crystal & space group & case & expt. & functional & remark & result \\
\hline
orthorhombic Ga3N7Sc4 & Immm, no. 71 & on the lattice of Sc4In3N7 & - & HISS & - & theoretical band gap 2.88 eV \\
GdIBr & P63mc & - & - & r²SCAN+rVV10 & the magnetic order is undecided & net moment 2.67 μB/atom \\
tetragonal AgSe2Y & P-42_1m, no. 113 & - & - & HSE06 & - & theoretical widest gap near the Fermi level 1.868 eV; theoretical gap between filled and empty levels 1.868 eV \\
tetragonal Ca2RhSn8 & P4/mmm, no. 123 & - & - & r²SCAN & - & resistivity times mean free path along worst axis 43.3 ×10⁻¹⁶ Ω m² \\
monoclinic dialuminum triselenide (Al2Se3) & Cc, no. 9 & at 300 K & - & r²SCAN+rVV10 & - & lattice thermal conductivity 6.9 W/(m K); isotopically pure lattice thermal conductivity 7.2 W/(m K); lattice thermal conductivity in 100 nm grains 3.8 W/(m K); lattice thermal diffusivity 4.6 mm²/s; isochoric heat capacity 1.50 MJ/(m³ K); heat capacity weighted anharmonic linewidth percent of frequency 0.80 \\
orthorhombic Pb3SeSn2Te4 & Imm2, no. 44 & (100)-oriented surface, 6.7 Å film & - & HSE06 & - & theoretical band gap 0.00 eV \\
tetragonal GaHfIr4Zn2 & P4/mmm, no. 123 & - & - & r²SCAN & - & states at the Fermi level per eV per atom of its element (Hf 5d) 0.16; states at the Fermi level per eV per atom of its element (Ir 5d) 0.21; states at the Fermi level per eV per atom of its element (Zn 3d) 0.007; states at the Fermi level per eV per atom of its element (Ga 4s) 0.008; states at the Fermi level per eV per atom of its element (Ga 4p) 0.063 \\
orthorhombic IrRuV6 & Amm2, no. 38 & - & - & r²SCAN & - & elastic constant (C44) 89.2 GPa; elastic constant (C55) 148 GPa; elastic constant (C66) 80.3 GPa \\
trigonal Cd3S5SeZn3 & P3m1, no. 156 & - & - & LDA & - & hole mass (harmonic mean over directions) 0.303 m_e \\
triclinic F11OV4 & P1, no. 1 & - & - & r²SCAN+U & - & energy of formation -3.11 eV/atom \\
monoclinic O5PdTe2 & C2/c, no. 15 & - & - & r²SCAN+rVV10 & - & elastic constant (C11) 110 GPa; elastic constant (C12) 32.0 GPa; elastic constant (C13) 23.9 GPa; elastic constant (C22) 84.5 GPa; elastic constant (C23) 25.0 GPa; elastic constant (C33) 68.5 GPa \\
monoclinic Br5RaY & C2/c, no. 15 & - & - & r²SCAN+rVV10 & - & field gradient Vzz (Ra) 6.17 ×10²¹ V/m²; field gradient's asymmetry (Ra) 0.38; field gradient Vzz (Y) 4.82 ×10²¹ V/m²; field gradient's asymmetry (Y) 0.88 \\
alpha-calcium tetrahydroborate & Fddd, no. 70 & - & - & r²SCAN & - & energy of formation -0.41 eV/atom \\
ilmenite-type zinc tin trioxide & R-3, no. 148 & -2% uniaxial strain along [0001] & - & PBEsol+D3 & - & mean electron mass 0.18 m_e \\
CuPS & Pnma & (010) surface, 8.8 Å film & - & r²SCAN & - & work function 5.12 eV \\
ferroelectric orthorhombic hafnium(IV) oxide & - & scandium–tantalum defect pair (ScHf–TaHf) & - & HSE06 & some electrons of Sc_Hf–Ta_Hf(-4) may be the host's own & transition level above valence band (-2/-4) 5.43 eV; transition level below conduction band (-2/-4) 0.66 eV \\
tetragonal BiCa4OSb & I4mm, no. 107 & free carriers (electrons) & - & r²SCAN + SOC & The undoped crystal's own electrons and holes change the coefficient by 10 μV/K or more up to 10¹⁸ per cm³ at 900 K, and the second set's often at heavier doping and lower temperature too. Those values hang on the gap, and on giving electrons and holes the same relaxation time. r2SCAN usually makes a gap too narrow. HSE06 gives these bands a gap of 1.09 eV & Seebeck coefficient at 300 K (doping 1e+18 per cm³) -346 μV/K; Seebeck coefficient at 300 K (doping 1e+19 per cm³) -163 μV/K; Seebeck coefficient at 300 K (doping 1e+20 per cm³) -52 μV/K \\
triclinic C18H18Bi2Br6S4 & P-1, no. 2 & - & - & r²SCAN+rVV10 & - & elastic constant (C44) 9.6 GPa; elastic constant (C55) 13.3 GPa; elastic constant (C66) 8.1 GPa; elastic constant (C14) 4.8 GPa; elastic constant (C15) -10.2 GPa; elastic constant (C16) -4.7 GPa \\
trigonal Cl7SeTi3 & P3, no. 143 & - & - & HSE06 & - & theoretical band gap 2.40 eV \\
hexagonal AuK5P2 & P6_3/mmc, no. 194 & hydrogen in an interstitial position (H(i)) & - & DD-RSH-CAM & - & transition level above valence band (+1/-1) 1.19 eV; transition level below conduction band (+1/-1) 0.51 eV \\
Pd4Pt4Sn & I4/mmm & - & - & r²SCAN & - & mean interband ε2 from 800 to 2500 nm 53 \\
Sc3In on a GaN (000-1) substrate & - & - & - & r²SCAN & - & interface energy -2.19 J/m² \\
tetragonal N2ScZr & P4/mmm, no. 123 & - & - & PET-OMAD-S (machine-learned potential) & - & lowest optical phonon at the zone centre (negative if imaginary) 249.4 cm⁻¹ \\
monoclinic Ga3Mg4Pd2 & C2/m, no. 12 & - & - & r²SCAN & - & mean Bader charge (Mg) 1.53 e; mean Bader charge (Pd) -1.89 e; mean Bader charge (Ga) -0.77 e \\
orthorhombic As2BaCaMg & Cmc2_1, no. 36 & - & - & r²SCAN + SOC & The undoped crystal's own electrons and holes change the coefficient by 10 μV/K or more up to 10¹⁸ per cm³ at 900 K, and the second set's often at heavier doping and lower temperature too. Those values hang on the gap, and on giving electrons and holes the same relaxation time. r2SCAN usually makes a gap too narrow. HSE06 gives these bands a gap of 1.19 eV & undoped Seebeck coefficient (a, 600 K) -700 μV/K; undoped Seebeck coefficient (a, 900 K) -509 μV/K; undoped Seebeck coefficient (b, 600 K) -169 μV/K; undoped Seebeck coefficient (b, 900 K) -152 μV/K; undoped Seebeck coefficient (c, 600 K) 518 μV/K; undoped Seebeck coefficient (c, 900 K) 336 μV/K \\
Pbca HfO2(010) on P63mc AlN(11-20) & - & - & - & r²SCAN+rVV10 & - & work of separation 4.76 J/m²; shortest distance across 1.77 Å; interface dipole 0.726 eV \\
trigonal BiO6PbPt & P312, no. 149 & - & - & r²SCAN+rVV10 & - & energy of formation -0.91 eV/atom \\
tetragonal Co2GaY3 & P4/mmm, no. 123 & - & - & r²SCAN & - & largest spin moment within a sphere 1.48 μB \\
tetragonal Au8Cu4Sr & I4/mmm, no. 139 & - & - & r²SCAN & - & volume 17.0 Å³/atom \\
monoclinic CdF8Li2Mo & C2/m, no. 12 & - & - & r²SCAN+U shifted to the HSE06 gap & - & refractive index at 589 nm (at 19° from a) 1.53; refractive index at 589 nm (at 20° from c) 1.59; refractive index at 589 nm (along b) 1.64 \\
cubic stannic sulfide (SnS2) & Fd-3m, no. 227 & (210)-oriented surface, 0.5 S (out of SnS2) termination above SnS1.5 (out of SnS2) and SnS2, from the bulk band edges & SnS2 (P-3m1): surface electron affinity = 4.24 eV & r²SCAN & - & surface electron affinity 4.98 eV \\
monoclinic F6FeTi & C2, no. 5 & - & - & r²SCAN+U & - & volume 12.7 Å³/atom \\